crystal, space group, functional, result
C5H10N2O5, C2/c, r²SCAN+rVV10 shifted to the HSE06 gap, refractive index extrapolated to infinite wavelength 1.58; electronic part of the relative permittivity (εel) 2.50; refractive index at 589 nm 1.59; long-wavelength refractive-index anisotropy 0.211; birefringence (λ = 589 nm) 0.220; constringence 61
Cs2(PF6)F2, C2/m, r²SCAN shifted to the HSE06 gap, refractive index extrapolated to infinite wavelength 1.39; electronic part of the relative permittivity (εel) 1.92; refractive index at 589 nm 1.40; long-wavelength refractive-index anisotropy 0.120; birefringence (λ = 589 nm) 0.141; constringence 43
AsRhS, Pmn21, r²SCAN shifted to the HSE06 gap, refractive index extrapolated to infinite wavelength 3.83; electronic part of the relative permittivity (εel) 14.7; refractive index at 589 nm 5.04; long-wavelength refractive-index anisotropy 0.073; birefringence (λ = 589 nm) 0.457; absorption threshold for vertical transitions at α = 1 μm⁻¹ 1.82 eV
BiF8KSr2, I4/mmm, r²SCAN shifted to the HSE06 gap + SOC, refractive index extrapolated to infinite wavelength 1.57; electronic part of the relative permittivity (εel) 2.48; refractive index at 589 nm 1.59; long-wavelength refractive-index anisotropy 0.008; birefringence (λ = 589 nm) 0.008; constringence 46
CaCl4LiNa, Imma, r²SCAN+rVV10 shifted to the HSE06 gap, refractive index extrapolated to infinite wavelength 1.62; electronic part of the relative permittivity (εel) 2.62; refractive index at 589 nm 1.64; long-wavelength refractive-index anisotropy 0.011; birefringence (λ = 589 nm) 0.011; constringence 50
F6PdPt, P21/c, r²SCAN shifted to the HSE06 gap, refractive index extrapolated to infinite wavelength 1.88; electronic part of the relative permittivity (εel) 3.53; refractive index at 589 nm 1.95; long-wavelength refractive-index anisotropy 0.035; birefringence (λ = 589 nm) 0.043; constringence 15
MgO6Ru2, P42/mnm, r²SCAN shifted to the HSE06 gap, refractive index extrapolated to infinite wavelength 3.27; electronic part of the relative permittivity (εel) 10.7; refractive index at 589 nm 3.88; long-wavelength refractive-index anisotropy 0.319; birefringence (λ = 589 nm) 1.469; absorption threshold for vertical transitions at α = 1 μm⁻¹ 1.50 eV
Au3NbTe4, P-43m, r²SCAN+rVV10 shifted to the HSE06 gap, refractive index extrapolated to infinite wavelength 3.28; electronic part of the relative permittivity (εel) 10.8; refractive index at 589 nm 4.49; absorption threshold for vertical transitions at α = 1 μm⁻¹ 1.94 eV; theoretical absorption onset energy minus bandgap 0.36 eV; absorption threshold for vertical transitions at α = 10 μm⁻¹ 2.02 eV
MgCl2·H2O, Pnma, r²SCAN+rVV10 shifted to the HSE06 gap, refractive index extrapolated to infinite wavelength 1.63; electronic part of the relative permittivity (εel) 2.67; refractive index at 589 nm 1.65; long-wavelength refractive-index anisotropy 0.026; birefringence (λ = 589 nm) 0.026; constringence 56
K3NaPu2O6, C2/m, r²SCAN shifted to the HSE06 gap, refractive index extrapolated to infinite wavelength 1.89; electronic part of the relative permittivity (εel) 3.58; refractive index at 589 nm 1.96; long-wavelength refractive-index anisotropy 0.196; birefringence (λ = 589 nm) 0.268; constringence 13
Br6KPaTl, P-31c, r²SCAN+rVV10 shifted to the HSE06 gap, refractive index extrapolated to infinite wavelength 1.75; electronic part of the relative permittivity (εel) 3.07; refractive index at 589 nm 1.79; long-wavelength refractive-index anisotropy 0.023; birefringence (λ = 589 nm) 0.024; constringence 34
Li3Ge2Cl7, Cmc21, r²SCAN shifted to the HSE06 gap, refractive index extrapolated to infinite wavelength 1.93; electronic part of the relative permittivity (εel) 3.73; refractive index at 589 nm 1.99; long-wavelength refractive-index anisotropy 0.008; birefringence (λ = 589 nm) 0.009; constringence 21
Br2F4PtRb2, I4/mmm, r²SCAN shifted to the HSE06 gap, refractive index extrapolated to infinite wavelength 1.83; electronic part of the relative permittivity (εel) 3.35; refractive index at 589 nm 1.91; long-wavelength refractive-index anisotropy 0.442; birefringence (λ = 589 nm) 0.576; absorption threshold for vertical transitions at α = 1 μm⁻¹ 3.83 eV
Br8CdK6, Fm-3m, r²SCAN+rVV10 shifted to the HSE06 gap, refractive index extrapolated to infinite wavelength 1.64; electronic part of the relative permittivity (εel) 2.69; refractive index at 589 nm 1.67; constringence 33; absorption threshold for vertical transitions at α = 1 μm⁻¹ 4.83 eV; theoretical absorption onset energy minus bandgap 0.16 eV
Br6KNaTi, P312, r²SCAN+rVV10 shifted to the HSE06 gap, refractive index extrapolated to infinite wavelength 1.95; electronic part of the relative permittivity (εel) 3.79; refractive index at 589 nm 2.11; long-wavelength refractive-index anisotropy 0.017; birefringence (λ = 589 nm) 0.040; constringence 5.5
AtBa2Br3, P-4m2, r²SCAN shifted to the HSE06 gap + SOC, refractive index extrapolated to infinite wavelength 1.87; electronic part of the relative permittivity (εel) 3.50; refractive index at 589 nm 1.92; long-wavelength refractive-index anisotropy 0.006; birefringence (λ = 589 nm) 0.007; constringence 25